Calculated properties

Ta4InC2P (space group P-6m2); rMGGAC; DOS near EF (about ±0.4 eV): 0.356 states/eV per atom
Sc2Te3 (space group P21/m); r2SCAN+rVV10; magnetic moment: 0.0 Bohr magnetons per atom
Ca2Sn3O8 (space group C2/m), -1% uniaxial strain along [010]; TASK; calculated energy band gap: 4.5 eV
iridium/boron phosphide (001) stack; r2SCAN; areal energy density of the interface: 1.03 J m-2
Na4CoBr6 (space group Cc); r2SCAN+U+rVV10; E_hull: 76 meV/atom; density ρ: 3.15 g/cm3
Na2Te2O5 (space group C2/c); r2SCAN; elastic stiffness C44: 22.8 GPa; elastic stiffness C55: 24.5 GPa; elastic stiffness C66: 15.7 GPa; elastic stiffness C15: 15.1 GPa; elastic stiffness C25: -0.5 GPa; elastic stiffness C35: 5.0 GPa
Ge4N4SO (space group Cm); HSE06 (remark: doubtful); orientationally averaged effective hole mass (harmonic average): 2.167 m₀
CsFeOsO6 (space group P312); r2SCAN+U; magnetic moment: 0.0 Bohr magnetons per atom
Y2Ag5Zn5 (space group Pmmm); r2SCAN; E_form: -0.3 eV/atom
LaMgZn4 (space group P6/mmm); r2SCAN; optical absorption per unit volume of a small spherical particle in water between 400 and 700 nm: 15 μm²/μm³; optical absorption per unit volume of a small spherical particle in water between 700 and 1350 nm: 5.4 μm²/μm³
CuGeON (space group Pmc21); r2SCAN (remark: signs depend on the cell's orientation); piezo constant e15: 0.02 C/m2; piezo constant e24: -0.22 C/m2; piezo constant e31: 0.03 C/m2; piezo constant e32: 0.01 C/m2; piezo constant e33: 0.58 C/m2
LaMoN3 (space group Ama2); LDA; calculated energy band gap: 0.8 eV